First-principles data

crystal, symmetry, theory, basal-plane hole effective mass [m₀], m_h* (∥ c) [m₀]
Cd3Tl4F10, I4/mmm, DFT (r2SCAN), 2.0, 13